DFT results

compound; symmetry; method; remark; total spin moment [μB per formula unit]
EuP5O14; P21/c; DFT-r2SCAN; the magnetic order is undecided; 6.0
TmCuMo2O8; I-4; DFT-r2SCAN; 4f moments left out; 0.00
CrCl3 (chromium(III) chloride); Pm-3m; r²SCAN-L; other calculations of this phase find no net moment; 3.0
catangasite (CTGS); -; DFT-r2SCAN; -; 0.00